formula, space group, theory, result
Ag4Te3S8, "R-3m, No. 166", DFT (r2SCAN), D(EF) with spin-orbit interaction 0.15 per eV per atom
SrAu6Al, P4/mmm, DFT (r2SCAN), D(EF) with spin-orbit interaction 0.43 per eV per atom
Ga2Cu2Ir2TiHf, "P-4m2, No. 115", DFT (r2SCAN), D(EF) with spin-orbit interaction 0.66 per eV per atom
intermetallic Sr6IrAg, "P-31c, No. 163", DFT (r2SCAN), D(EF) with spin-orbit interaction 0.68 per eV per atom
Pd6Au2Ga, P42/mnm, DFT (r2SCAN), D(EF) with spin-orbit interaction 0.42 per eV per atom
CsPdPu2S4 (cesium palladium plutonium sulfide), "Cmcm, No. 63", DFT (r2SCAN), D(EF) with spin-orbit interaction 0.78 per eV per atom
intermetallic Y2Au4In3, "P-3m1, No. 164", DFT (r2SCAN), D(EF) with spin-orbit interaction 0.37 per eV per atom
Cs3GaPu2Br9, P-3m1, r2SCAN+rVV10, D(EF) with spin-orbit interaction 0.45 per eV per atom
intermetallic Ir2Zn3Ga, "C2/c, No. 15", DFT (r2SCAN), D(EF) with spin-orbit interaction 0.37 per eV per atom
intermetallic Ta2FeCo, "Amm2, No. 38", DFT (r2SCAN), D(EF) with spin-orbit interaction 0.69 per eV per atom; cohesion energy calculated with SO coupling 6.08 eV/atom
intermetallic ZrAu4, "Pnma, No. 62", DFT (r2SCAN), D(EF) with spin-orbit interaction 0.34 per eV per atom
Tl2InPaSe4 (thallium indium protactinium selenide), "P2/m, No. 10", r2SCAN+rVV10, D(EF) with spin-orbit interaction 0.42 per eV per atom
HoIr3B2 (holmium iridium boride), "P6/mmm, No. 191", DFT (r2SCAN), D(EF) with spin-orbit interaction 0.31 per eV per atom
intermetallic Ir4InSn6, "I-42m, No. 121", DFT (r2SCAN), D(EF) with spin-orbit interaction 0.30 per eV per atom
Y6BiAs5 (yttrium bismuth arsenide), "C2/m, No. 12", r2SCAN+rVV10, D(EF) with spin-orbit interaction 0.10 per eV per atom
intermetallic MgIr2Al, "P4/mmm, No. 123", DFT (r2SCAN), D(EF) with spin-orbit interaction 0.27 per eV per atom; cohesion energy calculated with SO coupling 5.26 eV/atom
Cs2In7Bi, P-4m2, DFT (r2SCAN), D(EF) with spin-orbit interaction 0.40 per eV per atom
Al3Au2IrTiHf2, "Amm2, No. 38", DFT (r2SCAN), D(EF) with spin-orbit interaction 0.49 per eV per atom
intermetallic Sc3Zr3RuBi2, "P-62m, No. 189", DFT (r2SCAN), D(EF) with spin-orbit interaction 0.85 per eV per atom
YAuGa4, Cmcm, DFT (r2SCAN), D(EF) with spin-orbit interaction 0.32 per eV per atom
intermetallic YNb6Sn6, "P6/mmm, No. 191", DFT (r2SCAN), D(EF) with spin-orbit interaction 0.17 per eV per atom
potassium ytterbium diselenide (KYbSe2), "R-3m, No. 166", r2SCAN+rVV10, D(EF) with spin-orbit interaction 0.85 per eV per atom
intermetallic CoRh3Pt2, "C2/m, No. 12", DFT (r2SCAN), D(EF) with spin-orbit interaction 1.18 per eV per atom; cohesion energy calculated with SO coupling 5.13 eV/atom
Sc2AsI2, "P-3m1, No. 164", r2SCAN+rVV10, D(EF) with spin-orbit interaction 0.34 per eV per atom
BaSrIr2N2 (barium strontium iridium nitride), "P-4m2, No. 115", DFT (r2SCAN), D(EF) with spin-orbit interaction 0.32 per eV per atom
LaYAuSi3 (lanthanum yttrium gold silicide), "Fmmm, No. 69", DFT (r2SCAN), D(EF) with spin-orbit interaction 0.30 per eV per atom
Ni3Ir2B2 (nickel iridium boride), "C2/m, No. 12", DFT (r2SCAN), D(EF) with spin-orbit interaction 0.71 per eV per atom; cohesion energy calculated with SO coupling 5.72 eV/atom
intermetallic Pt2TiGa, "Pmmn, No. 59", DFT (r2SCAN), D(EF) with spin-orbit interaction 0.61 per eV per atom
intermetallic CaPd12Sn3, "P4/mmm, No. 123", DFT (r2SCAN), D(EF) with spin-orbit interaction 0.41 per eV per atom
Bi2CoO6, Pnnm, r2SCAN+U, D(EF) with spin-orbit interaction 0.26 per eV per atom
ordered Ba0.5Ca0.5Au, "Amm2, No. 38", DFT (r2SCAN), D(EF) with spin-orbit interaction 0.66 per eV per atom
TiTaV2Ge2, P4mm, DFT (r2SCAN), D(EF) with spin-orbit interaction 0.42 per eV per atom